Computed values

Y4RhAl [F-43m] was studied in r2SCAN, where its hull distance equals 0.0 meV atom⁻¹, its atomisation energy per atom equals 4.78 eV/atom, its Fermi-level density of states equals 0.61 per eV per atom, its unrenormalized Sommerfeld coefficient γ_0 equals 8.64 mJ/(mol K²) and its density ρ equals 5.22 g/cm3.
Within PBEsol+DMFT, Hf2ZrTi3N6 [C2/m] (at a pressure of 12 GPa) is found to have an electronic specific-heat coefficient γ of 10.94 mJ/(mol K²).
HfRuGe [P-6m2] was studied in PBEsol+DMFT, where its electronic specific-heat coefficient γ equals 5.025 mJ/(mol K²).
Ti4CO [P2/m] was studied in PBEsol+DMFT, where its electronic specific-heat coefficient γ equals 17.880 mJ/(mol K²).